Calculated properties

Within r2SCAN meta-GGA, CaAu8In2 in C2/m is found to have a closest Au–In contact distance of 2.86 Å and a closest Ca–Au contact distance of 2.97 Å.